* TlMnVF7 (thallium manganese vanadium fluoride) [Cmcm]: PBE+U volume of the unit cell 580.0 Å³, number of formula units Z 4
* Pt5B2 (platinum boride) [C2/c]: r2SCAN volume of the unit cell (Z = 4) 362.9 Å³
* InNa3Se2 (indium sodium selenide) [Pmmm]: WC (remark: doubtful: the k-mesh, or the interpolation on it, may be too coarse) cell volume 187.2 Å³, number of atoms in the cell 6
* AlTaO4 (aluminum tantalum oxide) [Cmmm]: PBE cell volume (12 atoms) 127.5 Å³
* α-Zr: SCAN unit cell volume 46.92 Å³, number of atoms in the cell 2
* Zr3PtS4Se2Te2 [P1]: PET-OMat-S+D3(BJ) (machine-learned potential) unit cell volume 279.5 Å³, number of formula units Z 1
* Sr2CdAsSb [Cmc21]: r2SCAN cell volume 630.9 Å³, number of atoms in the cell 20
* In3AlGa2P5Bi [Cm]: r2SCAN cell volume 592.7 Å³, number of atoms in the cell 24
* intermetallic Ni4InSn7 [P-43m]: r2SCAN cell volume (12 atoms) 239.3 Å³, volume per atom 19.94 Å³
* TiTaRu2 [P4/mmm]: PBEsol cell volume (4 atoms) 59.15 Å³
* GaTeCl [P2_1/m]: PET-OMat-S+D3(BJ) (machine-learned potential) cell volume V 174.6 Å³, number of formula units Z 2
* Cd5HgSSe5 [P3m1]: r2SCAN conventional cell volume 341.6 Å³, number of atoms in the cell 12
* SnRuTeO7 [C2]: r²SCAN+rVV10 cell volume (Z = 4) 450.8 Å³
* LiRuAlSi (lithium ruthenium aluminum silicide) [F-43m]: r2SCAN cell volume V (16 atoms) 203.4 Å³
* Ga3V(NO2)4(NO3)16 [C2]: r²SCAN+rVV10 unit-cell volume (160 atoms) 1906 Å³
* Mg2Zn2Nb2O9 [P-3c1]: r²SCAN+rVV10 cell volume 324.0 Å³, number of formula units Z 2, volume per atom 10.80 Å³